Computed values

formula  symmetry  case  theory  result
tantalum titanium silicide (TaTiSi4)  F222, orthorhombic  SL with (m, n) = (1, 1)  SOGGA  density of states within about 0.4 eV of the Fermi energy 0.278 states/eV per atom
Sc-Mg-In compound Sc3MgIn4  I4/mmm, tetragonal  (114) surface, Sc3MgIn4 termination above Sc3MgIn4  r²SCAN  work function Φ 3.95 eV